We ran r2SCAN meta-GGA on CdNaRbO2 (No. 12) and found that its unit-cell volume (Z = 4) is 355.4 Å³.

We ran r2SCAN meta-GGA on Ga16Ni3Ce4 (No. 123) and found that its volume of the conventional unit cell is 417.2 Å³ and its number of atoms in the cell is 23.

When MnGe4Se5 (No. 79) is calculated with SevenNet-l3i5 (machine-learned potential), the unit cell volume (20 atoms) is 456.0 Å³.

We ran DFT (PBEsol) on HfNbC2 (P4/mmm) and found that its unit-cell volume is 46.22 Å³ and its number of atoms in the cell is 4.

We ran r2SCAN meta-GGA on In4Cu7Ni (No. 164) and found that its cell volume is 175.0 Å³ and its number of formula units Z is 1.

When Zr6Rb4SbTe11 (No. 6) is calculated with r2SCAN meta-GGA, the unit cell volume (Z = 1) is 786.5 Å³.

We ran DFT (PBEsol) on Pt4Co3Fe2 (No. 12) and found that its conventional cell volume (18 atoms) is 232.2 Å³.

When TaAlO4 (No. 109) is calculated with DFT-LDA, the unit cell volume (24 atoms) is 241.4 Å³ and the volume per atom is 10.06 Å³.

When Ga3SbAs2 (P3m1) is calculated with WC, the cell volume V is 149.1 Å³ and the number of formula units Z is 1.

We ran DFT (PBEsol) on zircon-type ScPO4 and found that its volume of the conventional unit cell (24 atoms) is 251.7 Å³.

We ran DFT-LDA on Sb2Se2Te (R-3m) and found that its unit cell volume (hexagonal axes) is 407.2 Å³ and its number of atoms in the cell is 15.

When NbNa6PS8 (No. 216) is calculated with r2SCAN meta-GGA, the volume of the unit cell (Z = 4) is 2565 Å³ and the volume per atom is 40.08 Å³.